According to DFT (PBEsol), the tantalum tungsten nitride Ta$_{3}$WN$_{4}$ [C2, No. 5] has a volume of the unit cell (Z = 2) of 167.7 Å³. At the SevenNet-0 (machine-learned potential) level, Ga$_{5}$AlN$_{3}$As$_{3}$ [P3m1, No. 156] shows a volume of the unit cell of 210.0 Å³ and a number of atoms in the cell of 12. According to DFT (PBEsol), HfZr3VN5 [I4mm] (remark: not the ground state) has a volume of the unit cell (20 atoms) of 224.4 Å³ and a volume per atom of 11.22 Å³. At the DFT (r2SCAN) level, the U-Pd-In compound U$_{2}$Pd$_{2}$In [P4/mbm, No. 127] shows a volume of the unit cell of 228.0 Å³ and a number of formula units Z of 2. According to PBE+D3(BJ), MoTe$_{4}$Br [P$\bar{1}$, No. 2] has a volume of the unit cell (12 atoms) of 346.1 Å³. According to PET-OMat-S (machine-learned potential), Al4SbAs3 [P-43m] has a volume of the unit cell of 201.2 Å³ and a number of formula units Z of 1. According to DFT (r2SCAN), the silver iron gallium sulfide Ag$_{5}$Fe$_{3}$Ga$_{2}$S$_{10}$ [Pm, No. 6] has a volume of the unit cell of 422.0 Å³, a number of atoms in the cell of 20 and a volume per atom of 21.10 Å³. According to DFT (r2SCAN), HfGa2Al [P4/mmm] has a volume of the unit cell (Z = 1) of 66.76 Å³ and a volume per atom of 16.69 Å³.